crystal  space group  method  result
CuRuF7  Imma  DFT-r2SCAN  energy separation to the next valence band of the same spin 0.47 eV
Ra2CmMoO6  I4/mmm  r2SCAN+U  energy separation to the next valence band of the same spin 0.80 eV
Mg2Sc3VS8  R-3m  DFT-r2SCAN  energy separation to the next valence band of the same spin 0.03 eV
Tl3Ce3ZrSe8  R-3m  r2SCAN+rVV10  energy separation to the next valence band of the same spin 0.00 eV; energy distance to the opposite-spin VBM 0.66 eV
BaSr7Mo8O24  P2  r2SCAN+U  energy separation to the next valence band of the same spin 0.01 eV
UB12H12  P31c  DFT-r2SCAN  energy separation to the next valence band of the same spin 0.03 eV
KLiPaCl6  P-31c  r2SCAN+rVV10  energy separation to the next valence band of the same spin 0.00 eV
Cs4NpF10  I4/m  DFT-r2SCAN  energy separation to the next valence band of the same spin 0.01 eV
Ca2VWO6  P21/c  r2SCAN+U  energy separation to the next valence band of the same spin 0.01 eV
LaPmBr5  P21/m  r2SCAN+rVV10  energy separation to the next valence band of the same spin 0.00 eV
beta-TiCl3  P63/mcm  r2SCAN+U+rVV10  energy separation to the next valence band of the same spin 1.66 eV
Na4LiNi5O10  C2/m  r2SCAN+U  energy separation to the next valence band of the same spin 0.01 eV
Na3Mg2IrO6  C2/m  DFT-r2SCAN  energy separation to the next valence band of the same spin 0.32 eV
RbAg2FeV2O8  P-3  r2SCAN+U  energy separation to the next valence band of the same spin 0.00 eV
CaMg2TcN4  Pmn21  DFT-r2SCAN  energy separation to the next valence band of the same spin 0.00 eV
Cs2RuCl2F4  Fmmm  DFT-r2SCAN  energy separation to the next valence band of the same spin 0.64 eV